First-principles data

With r²SCAN+rVV10, we obtain for trigonal CsNaCeBr6 (P-31c) a 5p orbital population per Cs atom (occupied states) of 6.0, a band center ε_5p − E_VBM of occupied Cs states of -6.14 eV, a 5d orbital population per Ce atom (occupied states) of 2.0, a 4f orbital population per Ce atom (occupied states) of 1.0, a band center ε_4f − E_VBM of occupied Ce states of -0.50 eV and a 4p orbital population per Br atom (occupied states) of 5.4.

With DFT (r2SCAN), we obtain for monoclinic Ba3RhAu (P2_1/m) a 5p orbital population per Ba atom (occupied states) of 6.0, an occupied Ba 5p band center relative to the Fermi level of -14.28 eV, a 4d orbital population per Rh atom (occupied states) of 8.7, an occupied Rh 4d band center relative to the Fermi level of -2.00 eV, a 5d orbital population per Au atom (occupied states) of 9.9 and an occupied Au 5d band center relative to the Fermi level of -4.59 eV.

With r²SCAN+U, we obtain for monoclinic CoGa2GeO6 (C2/c) a 3d orbital population per Co atom (occupied states) of 7.2, a band center ε_3d − E_VBM of occupied Co states of -2.49 eV, a 4s orbital population per Ga atom (occupied states) of 0.5, a band center ε_4s − E_VBM of occupied Ga states of -6.99 eV, a 4p orbital population per Ga atom (occupied states) of 0.8 and a band center ε_4p − E_VBM of occupied Ga states of -4.84 eV.

Calculations on C8H8FNO2 (P21/c) with r²SCAN+rVV10 yield a 2p orbital population per C atom (occupied states) of 2.6, a band center ε_2p − E_VBM of occupied C states of -4.62 eV, a 1s orbital population per H atom (occupied states) of 0.6, a band center ε_1s − E_VBM of occupied H states of -5.90 eV, a 2p orbital population per O atom (occupied states) of 4.7 and a band center ε_2p − E_VBM of occupied O states of -2.67 eV.

Calculations on triclinic C12H20N2NiO12 (P-1) with r²SCAN+U+rVV10 yield a 2p orbital population per C atom (occupied states) of 2.5, a band center ε_2p − E_VBM of occupied C states of -5.24 eV, a 2p orbital population per O atom (occupied states) of 4.9 and a band center ε_2p − E_VBM of occupied O states of -3.62 eV.

With DFT (r2SCAN), we obtain for hexagonal Ba3Te2O9 (P6_3/mmc) a 5p orbital population per Ba atom (occupied states) of 5.9, a band center ε_5p − E_VBM of occupied Ba states of -10.41 eV, a 5s orbital population per Te atom (occupied states) of 0.7, a band center ε_5s − E_VBM of occupied Te states of -8.80 eV, a 5p orbital population per Te atom (occupied states) of 1.3 and a band center ε_5p − E_VBM of occupied Te states of -4.71 eV.

With DFT (r2SCAN), we obtain for monoclinic Ag2SeS3 (Cc) a 4d orbital population per Ag atom (occupied states) of 9.8, a band center ε_4d − E_VBM of occupied Ag states of -3.12 eV, a 4p orbital population per Se atom (occupied states) of 3.5, a 3p orbital population per S atom (occupied states) of 4.6 and a band center ε_3p − E_VBM of occupied S states of -3.03 eV.

With DFT (r2SCAN), we obtain for cubic SrCu4Sn (F-43m) a 3d orbital population per Cu atom (occupied states) of 9.8, a band center ε_3d − E_VBM of occupied Cu states of -2.81 eV, a 5s orbital population per Sn atom (occupied states) of 1.6, a band center ε_5s − E_VBM of occupied Sn states of -7.38 eV, a 5p orbital population per Sn atom (occupied states) of 3.6 and a band center ε_5p − E_VBM of occupied Sn states of -2.56 eV.

With DFT (r2SCAN), we obtain for orthorhombic BaAu3In2 (Cmcm) a 5p orbital population per Ba atom (occupied states) of 6.0, an occupied Ba 5p band center relative to the Fermi level of -14.13 eV, a 5d orbital population per Au atom (occupied states) of 9.7, an occupied Au 5d band center relative to the Fermi level of -4.67 eV, a 5s orbital population per In atom (occupied states) of 1.3 and an occupied In 5s band center relative to the Fermi level of -5.83 eV.

Calculations on monoclinic KCe(SO4)2·H2O (P2_1/c) with r²SCAN+U yield a 1s orbital population per H atom (occupied states) of 0.4, a band center ε_1s − E_VBM of occupied H states of -9.02 eV, a 3p orbital population per S atom (occupied states) of 1.2, a band center ε_3p − E_VBM of occupied S states of -8.17 eV, a 2p orbital population per O atom (occupied states) of 4.8 and a band center ε_2p − E_VBM of occupied O states of -4.98 eV.

With r²SCAN+rVV10, we obtain for tetragonal NaIn5Se8 (P-42m) a 5s orbital population per In atom (occupied states) of 1.0, a band center ε_5s − E_VBM of occupied In states of -6.08 eV, a 5p orbital population per In atom (occupied states) of 1.6, a 4p orbital population per Se atom (occupied states) of 4.6 and a band center ε_4p − E_VBM of occupied Se states of -2.31 eV.

With DFT (r2SCAN), we obtain for trigonal La3Cu2Zn2As4 (P-3m1) a 3d orbital population per Zn atom (occupied states) of 10, an occupied Zn 3d band center relative to the Fermi level of -8.24 eV, a 4s orbital population per As atom (occupied states) of 1.6, an occupied As 4s band center relative to the Fermi level of -11.78 eV, a 4p orbital population per As atom (occupied states) of 4.1 and an occupied As 4p band center relative to the Fermi level of -3.64 eV.

With r²SCAN+rVV10, we obtain for monoclinic NaCrP2Se6 (C2) a 3d orbital population per Cr atom (occupied states) of 4.7, a band center ε_3d − E_VBM of occupied Cr states of -1.92 eV, a 3p orbital population per P atom (occupied states) of 3.0, a 4p orbital population per Se atom (occupied states) of 4.5 and a band center ε_4p − E_VBM of occupied Se states of -2.45 eV.

With DFT (r2SCAN), we obtain for orthorhombic ZrAuAl2 (Cmcm) a 4d orbital population per Zr atom (occupied states) of 3.2, an occupied Zr 4d band center relative to the Fermi level of -2.06 eV, a 5d orbital population per Au atom (occupied states) of 9.5, an occupied Au 5d band center relative to the Fermi level of -6.07 eV, a 3p orbital population per Al atom (occupied states) of 2.4 and an occupied Al 3p band center relative to the Fermi level of -3.57 eV.

With DFT (r2SCAN), we obtain for hexagonal close-packed palladium a 4d orbital population per Pd atom (occupied states) of 9.3 and an occupied Pd 4d band center relative to the Fermi level of -2.54 eV.

With r²SCAN+rVV10, we obtain for monoclinic C12H6CdF2N2O4 (C2/c) a 4d orbital population per Cd atom (occupied states) of 10, a band center ε_4d − E_VBM of occupied Cd states of -5.87 eV, a 2p orbital population per C atom (occupied states) of 2.5, a band center ε_2p − E_VBM of occupied C states of -5.09 eV, a 2p orbital population per O atom (occupied states) of 4.8 and a band center ε_2p − E_VBM of occupied O states of -2.58 eV.

With r²SCAN+U+rVV10, we obtain for trigonal NaInTiCl6 (P312) a 5s orbital population per In atom (occupied states) of 1.9, a band center ε_5s − E_VBM of occupied In states of -2.25 eV, a 5p orbital population per In atom (occupied states) of 0.8, a 3d orbital population per Ti atom (occupied states) of 2.3, a 3p orbital population per Cl atom (occupied states) of 5.4 and a band center ε_3p − E_VBM of occupied Cl states of -3.28 eV.

Calculations on tetragonal TaPd9Sb2 (P4/mmm) with DFT (r2SCAN) yield a 5d orbital population per Ta atom (occupied states) of 3.6, an occupied Ta 5d band center relative to the Fermi level of -3.76 eV, a 4d orbital population per Pd atom (occupied states) of 9.3, an occupied Pd 4d band center relative to the Fermi level of -3.30 eV, a 5s orbital population per Sb atom (occupied states) of 1.6 and an occupied Sb 5s band center relative to the Fermi level of -10.10 eV.

With DFT (r2SCAN), we obtain for hexagonal Pt2Zn4GaAl (P-6m2) a 5d orbital population per Pt atom (occupied states) of 9.2, an occupied Pt 5d band center relative to the Fermi level of -4.21 eV, a 3d orbital population per Zn atom (occupied states) of 10, an occupied Zn 3d band center relative to the Fermi level of -7.56 eV, a 4s orbital population per Ga atom (occupied states) of 1.4 and an occupied Ga 4s band center relative to the Fermi level of -7.06 eV.

With DFT (r2SCAN), we obtain for tetragonal VAgZn2 (P4/mmm) a 3d orbital population per V atom (occupied states) of 4.2, an occupied V 3d band center relative to the Fermi level of -1.55 eV, a 4d orbital population per Ag atom (occupied states) of 9.9, an occupied Ag 4d band center relative to the Fermi level of -5.34 eV, a 3d orbital population per Zn atom (occupied states) of 10 and an occupied Zn 3d band center relative to the Fermi level of -7.59 eV.

Calculations on tetragonal Y2NbPt4Ge3 (P-4m2) with DFT (r2SCAN) yield a 4s orbital population per Ge atom (occupied states) of 1.4, an occupied Ge 4s band center relative to the Fermi level of -9.64 eV, a 4p orbital population per Ge atom (occupied states) of 3.0 and an occupied Ge 4p band center relative to the Fermi level of -3.99 eV.

With DFT (r2SCAN), we obtain for tetragonal Sc4GeSe3 (I4/mmm) a 4p orbital population per Se atom (occupied states) of 4.7 and an occupied Se 4p band center relative to the Fermi level of -5.04 eV.

Calculations on orthorhombic Y2Co3Sn5 (Cmc2_1) with DFT (r2SCAN) yield a 4d orbital population per Y atom (occupied states) of 2.3, an occupied Y 4d band center relative to the Fermi level of -2.49 eV, a 3d orbital population per Co atom (occupied states) of 8.0, an occupied Co 3d band center relative to the Fermi level of -1.40 eV, a 5s orbital population per Sn atom (occupied states) of 1.4 and an occupied Sn 5s band center relative to the Fermi level of -7.62 eV.

With r²SCAN+rVV10, we obtain for monoclinic In2ZrBr2Cl4 (C2/m) a 5s orbital population per In atom (occupied states) of 2.0, a band center ε_5s − E_VBM of occupied In states of -2.02 eV, a 5p orbital population per In atom (occupied states) of 0.7, a 4d orbital population per Zr atom (occupied states) of 2.4, a 4p orbital population per Br atom (occupied states) of 5.3 and a band center ε_4p − E_VBM of occupied Br states of -2.14 eV.

Calculations on Cr3Mn (P4/mmm) with DFT (r2SCAN) yield a 3d orbital population per Cr atom (occupied states) of 5.1, an occupied Cr 3d band center relative to the Fermi level of -2.76 eV, a 3d orbital population per Mn atom (occupied states) of 5.6 and an occupied Mn 3d band center relative to the Fermi level of -3.59 eV.

Calculations on orthorhombic Ca3Rh2In2 (Pbcm) with DFT (r2SCAN) yield a 4d orbital population per Rh atom (occupied states) of 8.8, an occupied Rh 4d band center relative to the Fermi level of -1.84 eV, a 5s orbital population per In atom (occupied states) of 1.5, an occupied In 5s band center relative to the Fermi level of -5.68 eV, a 5p orbital population per In atom (occupied states) of 2.6 and an occupied In 5p band center relative to the Fermi level of -1.98 eV.

Calculations on monoclinic KNa5H6 (C2/m) with DFT (r2SCAN) yield a 3p orbital population per K atom (occupied states) of 6.0, a band center ε_3p − E_VBM of occupied K states of -12.72 eV, a 1s orbital population per H atom (occupied states) of 1.6 and a band center ε_1s − E_VBM of occupied H states of -0.77 eV.

With DFT (r2SCAN), we obtain for Ti3Fe5P4 (Pm) a 3d orbital population per Ti atom (occupied states) of 3.1, an occupied Ti 3d band center relative to the Fermi level of -2.54 eV, a 3d orbital population per Fe atom (occupied states) of 6.9, an occupied Fe 3d band center relative to the Fermi level of -2.58 eV, a 3p orbital population per P atom (occupied states) of 3.8 and an occupied P 3p band center relative to the Fermi level of -5.31 eV.

Calculations on CsGdMo2O8 (P2/c) with DFT (r2SCAN) yield a 4d orbital population per Mo atom (occupied states) of 3.4, a band center ε_4d − E_VBM of occupied Mo states of -3.70 eV, a 2p orbital population per O atom (occupied states) of 4.8 and a band center ε_2p − E_VBM of occupied O states of -1.98 eV.

Calculations on triclinic Cr5(PO4)4 (P-1) with r²SCAN+U yield a 3d orbital population per Cr atom (occupied states) of 4.2, a band center ε_3d − E_VBM of occupied Cr states of -2.75 eV, a 3p orbital population per P atom (occupied states) of 1.0, a band center ε_3p − E_VBM of occupied P states of -7.87 eV, a 2p orbital population per O atom (occupied states) of 5.0 and a band center ε_2p − E_VBM of occupied O states of -5.71 eV.

With r²SCAN+rVV10, we obtain for tetragonal CsHBr2 (I4/mcm) a 5p orbital population per Cs atom (occupied states) of 6.0, a band center ε_5p − E_VBM of occupied Cs states of -6.30 eV, a 1s orbital population per H atom (occupied states) of 0.6, a band center ε_1s − E_VBM of occupied H states of -4.34 eV, a 4p orbital population per Br atom (occupied states) of 5.5 and a band center ε_4p − E_VBM of occupied Br states of -0.80 eV.

With r²SCAN+rVV10, we obtain for rhombohedral La4ScTe5 (R-3m) a 5d orbital population per La atom (occupied states) of 2.2, a 4f orbital population per La atom (occupied states) of 0.2, an occupied La 4f band center relative to the Fermi level of -1.96 eV, a 3d orbital population per Sc atom (occupied states) of 1.9, an occupied Sc 3d band center relative to the Fermi level of -2.52 eV and a 5s orbital population per Te atom (occupied states) of 1.6.